At the r2SCAN level, HfTi2NiIr2Al3 (Amm2) shows a plasma frequency of 1.45 eV, a rms Fermi velocity of 2.91 ×10⁵ m/s, a resistivity times mean free path of 70.1 ×10⁻¹⁶ Ω m², a lowest plasma frequency of 0.63 eV, a highest plasma frequency of 2.29 eV and a resistivity times mean free path along best axis of 29.0 ×10⁻¹⁶ Ω m².